With r²SCAN, we obtain for cubic Hf3N4 in I-43d a strongest Raman line of 327 cm-1, a strongest Raman line percent of area of 60, a strongest Raman line efficiency of 2400 ×10⁻⁹ per cm per sr, a total Raman efficiency of 3900 ×10⁻⁹ per cm per sr and a mean electronic permittivity of 10.08.